DFT results

| formula | space group | functional | unit cell volume (32 atoms) [Å³] |
|---|---|---|---|
| K₂Na₃B₃ | No. 123 | DFT-r2SCAN | 989.1 |